1. intermetallic Fe$_{5}$Pt (Cmmm): DFT (r2SCAN) elastic modulus c$_{11}$ 246 GPa, elastic modulus c$_{12}$ 160 GPa, elastic modulus c$_{13}$ 180 GPa, elastic modulus c$_{22}$ 310 GPa, elastic modulus c$_{23}$ 97.5 GPa, elastic modulus c$_{33}$ 295 GPa
2. sodium calcium tungsten oxide Na$_{2}$Ca$_{2}$WO$_{6}$ (C2/m): DFT (r2SCAN) E above hull 60 meV/atom, E$_{coh}$ 5.46 eV atom⁻¹, theoretical density 4.39 g/cc, ΔH$_{f}$ (incl. SOC) -2.610 eV atom⁻¹
3. Hf$_{3}$N$_{2}$O$_{3}$ (Cm), Hf self-interstitial, at the allowed chemical potentials that minimize its formation energy: r²SCAN with HSE06 band edges formation energy E$_{f}$ of the defect with charge +4 for a Fermi level at the top of the valence band -7.89 eV, formation energy E$_{f}$ of the defect with charge +3 for a Fermi level at the top of the valence band -5.21 eV, formation energy E$_{f}$ of the defect with charge +2 for a Fermi level at the top of the valence band -2.33 eV, formation energy E$_{f}$ of the defect with charge +1 for a Fermi level at the top of the valence band 0.77 eV, formation energy E$_{f}$ of the defect with charge 0 for a Fermi level at the top of the valence band 4.07 eV, formation energy E$_{f}$ of the defect with charge -1 for a Fermi level at the top of the valence band 7.96 eV
4. silver zinc fluoride AgZnF$_{6}$ (R$\bar{3}$): DFT (r2SCAN) rate of change of the band gap with pressure -32.2 meV/GPa, calculated volume deformation potential of the band gap a$_{V}$ 0.81 eV, calculated volume deformation potential of the minimum direct band gap -0.21 eV, log-log slope of magnetic moment versus volume -0.38, bulk modulus B 25.2 GPa
5. β-cobalt pyrophosphate: HISS (remark: without LO-TO splitting) maximum zone-center phonon frequency (no LO-TO splitting) 1206 cm⁻¹
6. As$_{6}$Ga$_{7}$P (R3m): r²SCAN+D4 formation energy -0.5 eV atom⁻¹
7. C$_{12}$H$_{10}$Br$_{3}$N$_{3}$O$_{2}$ (P$\bar{1}$): r²SCAN+rVV10 hole effective mass m$_{h}$* at 17° to the [110] axis 4.1 mₑ, hole effective mass m$_{h}$* at 7° to the [1$\bar{1}$0] axis 9.6 mₑ
8. AsCu$_{3}$S$_{2}$Se$_{2}$ (C2): DFT (r2SCAN) intensity reflection coefficient at 450 nm 36 %, intensity reflection coefficient at 550 nm 31 %, intensity reflection coefficient at 633 nm 31 %, intensity reflection coefficient at 650 nm 31 %
9. bismuth disulfide (C2/m), S-site P, 4i site at (0.42, 0, 0.47), under the growth conditions most favorable for the defect: r²SCAN+rVV10 with HSE06 band edges (remark: further charges may be stable) formation energy with the Fermi level at midgap 1.82 eV
10. zinc-blende GaSb (F-43m): r²SCAN+rVV10 average phonon frequency of the Ga atoms 165 cm⁻¹, average phonon frequency of the Sb atoms 131 cm⁻¹
11. intermetallic Sc$_{4}$RuPt$_{3}$ (P4/mmm), recoil-free γ-ray resonance absorption by ruthenium-99: DFT (r2SCAN) isomer shift (IS) at the Ru site relative to Ru metal -0.12 mm/s, ruthenium nuclear quadrupole coupling e²Qq 0.37 mm/s, principal EFG component V$_{zz}$ at the Ru site 4.77 ×10²¹ V/m², EFG asymmetry parameter η at the Ru site 0.00
12. Cu$_{3}$STe$_{3}$V (R3m), electrons in the conduction band: r²SCAN+SOC (remark: The undoped crystal's own electrons and holes change the coefficient by 10 μV/K or more up to 10¹⁹ per cm³ at 600 K and up to 10²⁰ at 900 K, and the second set's often at heavier doping and lower temperature too. Those values, of which some even have their sign reversed, hang on the gap, and on giving electrons and holes the same relaxation time. r2SCAN usually makes a gap too narrow. HSE06 gives these bands a gap of 0.99 eV) Seebeck coefficient at 600 K and a carrier concentration of 1e+18 cm⁻³ 76 μV/K, Seebeck coefficient at 600 K and a carrier concentration of 1e+19 cm⁻³ -551 μV/K, Seebeck coefficient at 600 K and a carrier concentration of 1e+20 cm⁻³ -395 μV/K, Seebeck coefficient at 600 K and a carrier concentration of 1e+21 cm⁻³ -207 μV/K